formula; space group; functional; remark; result
BaO6SrWZn; F-43m, no. 216; DFT-r2SCAN; "has imaginary modes; without LO-TO splitting"; top optical phonon 840 cm-1
Bi2Ir2NbSc; Pmn2_1, no. 31; DFT-r2SCAN; -; "energy above hull 24 meV/atom; cohesive energy 5.47 eV/atom; density 12.06 g/cm³; formation energy with spin-orbit coupling -0.522 eV/atom"
Ba2Ge4Pd5; Cmce, no. 64; DFT-r2SCAN; -; "elastic constant (C44) 48.3 GPa; elastic constant (C55) 31.6 GPa; elastic constant (C66) 22.9 GPa"
BaPd2Sn5; Immm, no. 71; DFT-r2SCAN; -; states at the Fermi level 0.42 per eV per atom